{"formula": "O25Ta9V", "sg": "I-4, tetragonal", "xc": "r2SCAN", "energy above the convex hull [meV per atom]": 0.0, "E_coh per atom [eV/atom]": 7.26, "calculated density [g cm⁻³]": 7.29, "SOC-corrected formation energy [eV/atom]": -3.046}
{"formula": "HTT La2NiO4", "xc": "r²SCAN+U", "remark": "has imaginary modes; without LO-TO splitting", "highest Γ-point phonon frequency [cm-1]": 670}
{"formula": "film of Pnma LaGaO3(001) on I-42d CuGaS2(110)", "xc": "r²SCAN+rVV10", "work of separation [J/m²]": 1.16, "shortest distance across the interface [Å]": 1.90, "interfacial dipole energy [eV]": -0.901}
{"formula": "C2GaHf4In", "sg": "P-6m2, hexagonal", "xc": "r2SCAN", "average Bader volume of Hf [Å^3]": 13.9, "average Bader volume of In [Å^3]": 27.4, "average Bader volume of Ga [Å^3]": 23.9, "average Bader volume of C [Å^3]": 14.1}